## Sr-In-Al-Sn compound Sr5In2Al3Sn [P-6m2]
r²SCAN results
energy above the convex hull: 17 meV per atom
E_coh per atom: 3.03 eV atom⁻¹
DOS at the Fermi level: 0.39 per eV per atom
bare Sommerfeld coefficient: 10.0 mJ/(mol K²)
theoretical density: 4.36 g/cm³
formation energy per atom including spin-orbit coupling: -0.501 eV atom⁻¹

## SrAl2 [Imma]
r²SCAN results
energy above the convex hull: 0.0 meV per atom
E_coh per atom: 3.29 eV atom⁻¹
DOS at the Fermi level: 0.17 per eV per atom
bare Sommerfeld coefficient: 1.23 mJ/(mol K²)
theoretical density: 3.12 g/cm³
expt.: density = 3.12 g/cm³ (orthorhombic)

## chromium boride CrB [Cmcm]
PBEsol+DMFT results
coefficient of the T-linear term in the electronic heat capacity: 4.100 mJ/(mol K²)

## europium tantalum oxide EuTaO4 [P2/c]
r²SCAN results
constant-volume heat capacity (Cv, 50 K): 19.8 J/(mol K)
constant-volume heat capacity (Cv, 100 K): 51.0 J/(mol K)
constant-volume heat capacity (Cv, 200 K): 93.0 J/(mol K)
constant-volume heat capacity (Cv, 298 K): 115.2 J/(mol K)
constant-volume heat capacity (Cv, 600 K): 138.6 J/(mol K)
constant-volume heat capacity (Cv, 1000 K): 145.8 J/(mol K)

## Ru-Co-Ni compound RuCoNi2 [R-3m]
PBEsol+DMFT results
coefficient of the T-linear term in the electronic heat capacity: 47.32 mJ/(mol K²)

## B27 SiTi, +0.5% biaxial strain in the (001) plane
PBEsol+DMFT results
coefficient of the T-linear term in the electronic heat capacity: 1.306 mJ/(mol K²)

## Ti2CuZn [P4/mmm]
r²SCAN results
energy above the convex hull: 50 meV per atom
E_coh per atom: 3.84 eV atom⁻¹
DOS at the Fermi level: 0.67 per eV per atom
bare Sommerfeld coefficient: 6.32 mJ/(mol K²)
theoretical density: 6.24 g/cm³

## Pd [R-3m]
PBEsol+DMFT results
coefficient of the T-linear term in the electronic heat capacity: 8.053 mJ/(mol K²)
expt.: Pd (Fm-3m): Sommerfeld coefficient = 9.42 mJ/(mol K²) (low-temperature calorimetry)

## CoPtZrSi2 [F222]
PBEsol+DMFT results
coefficient of the T-linear term in the electronic heat capacity: 7.940 mJ/(mol K²)

## La-Mg-Fe compound La2MgFe2 [Cmmm]
r²SCAN results
energy above the convex hull: 194 meV per atom
E_coh per atom: 3.64 eV atom⁻¹
DOS at the Fermi level: 0.63 per eV per atom
bare Sommerfeld coefficient: 7.40 mJ/(mol K²)
theoretical density: 5.44 g/cm³

## copper manganese chromium selenide CuMnCr4Se8 [F-43m]
r²SCAN results
constant-volume heat capacity (Cv, 50 K): 92 J/(mol K)
constant-volume heat capacity (Cv, 100 K): 216 J/(mol K)
constant-volume heat capacity (Cv, 200 K): 304 J/(mol K)
constant-volume heat capacity (Cv, 298 K): 328 J/(mol K)
constant-volume heat capacity (Cv, 600 K): 343 J/(mol K)
constant-volume heat capacity (Cv, 1000 K): 347 J/(mol K)

## manganese cobalt silicide MnCo3Si4 [R3]
r²SCAN results
energy above the convex hull: 32 meV per atom
E_coh per atom: 4.93 eV atom⁻¹
DOS at the Fermi level: 0.07 per eV per atom
bare Sommerfeld coefficient: 1.28 mJ/(mol K²)
theoretical density: 6.61 g/cm³